Mn1 P2 (Pnnm); r2SCAN; unit cell volume (Z = 2): 81.42 Å³; volume per atom: 13.57 Å³
HfHgS2 (R-3m); PET-OMAD-S (machine-learned potential); unit cell volume (hexagonal axes): 304.2 Å³; number of atoms in the cell: 12
Y2IrSe5 (Pbam); r²SCAN+rVV10; unit cell volume (Z = 2): 347.8 Å³
Fe4SbAs (Imma); r2SCAN; unit cell volume: 366.5 Å³; number of formula units Z: 4; volume per atom: 15.27 Å³
Cd2 S3 Zn1 (I-4m2); PBE; unit cell volume (12 atoms): 286.8 Å³; volume per atom: 23.90 Å³
Ba1 Ge2 Mn2 (I4/mmm); SevenNet-0 (machine-learned potential) (remark: doubtful: it relaxed to a cell whose proportions differ from the given one's by over 8%); unit cell volume (Z = 2): 220.9 Å³; volume per atom: 22.09 Å³
Cu1 Ga1 La1 Sr1 (F-43m); r2SCAN; unit cell volume: 424.7 Å³; number of formula units Z: 4
Sr3V2Se7 (I4/mmm); PET-OMat-S (machine-learned potential); unit cell volume: 619.0 Å³; number of atoms in the cell: 24; volume per atom: 25.79 Å³
La1 S6 Sc4 (C2); r²SCAN+rVV10; unit cell volume (22 atoms): 454.5 Å³
Au5 Be10 Rh7 (R-3m); r2SCAN; unit cell volume (hexagonal axes, Z = 3): 788.7 Å³
Cu1 Ti1 (P3m1); PBEsol; unit cell volume (4 atoms): 56.50 Å³
Al3 Cu1 P2 Se2 (P-4m2); r2SCAN; unit cell volume: 168.5 Å³; number of formula units Z: 1
As3 Ge3 K1 (Pnma); r²SCAN+rVV10; unit cell volume (28 atoms): 709.2 Å³
B2 TiRu (Pm-3m); LDA; unit cell volume (Z = 1): 27.58 Å³
ZnCrF6 (R-3); HISS; unit cell volume (hexagonal axes, 24 atoms): 307.3 Å³; volume per atom: 12.81 Å³
Br3 Se1 (Cm); r²SCAN+D3(BJ); unit cell volume: 502.7 Å³; number of formula units Z: 4
PbWS4 (I41/a); PET-MAD-S 1.6 (machine-learned potential); unit cell volume: 609.9 Å³; number of formula units Z: 4
Mo1 Ni1 Si2 V2 (R3m); PET-OMat-S (machine-learned potential); unit cell volume (hexagonal axes, 18 atoms): 253.4 Å³
Ba3 In1 P4 W1 (P-1); r2SCAN; unit cell volume (36 atoms): 1092 Å³; volume per atom: 30.33 Å³
Ba4Mn3NbO12 (R-3m); r2SCAN; unit cell volume (hexagonal axes): 796.2 Å³; number of formula units Z: 3; volume per atom: 13.27 Å³
Al2 Li1 Rh1 (Fm-3m); PBEsol; unit cell volume (Z = 4): 214.0 Å³
ordered AlTa0.5Nb0.5O4 (I-4); MACE-MPA-0 (machine-learned potential); unit cell volume (24 atoms): 240.6 Å³
Zn8S7Se (P3m1); PET-OMat-S (machine-learned potential); unit cell volume (16 atoms): 329.8 Å³
Al1 Mg1 Nb1 Ru1 (F-43m); vdW-DF; unit cell volume: 260.0 Å³; number of atoms in the cell: 16